Calculated properties

DFT-PBEsol gives GaAl₂BAs₄ (#156) a unit cell volume of 163.6 Å³ and a number of formula units Z of 1.
SCAN predicts that rock-salt rubidium fluoride has a unit cell volume of 176.5 Å³ and a number of atoms in the cell of 8.
MACE-MPA-0 (machine-learned potential) predicts that LiLaTe₂ (#166) has a unit cell volume (hexagonal axes) of 382.4 Å³, a number of formula units Z of 3 and a volume per atom of 31.86 Å³.
DFT-r2SCAN predicts that LiMn10As4Te4 (P-42m) has a unit cell volume (Z = 1) of 450.9 Å³.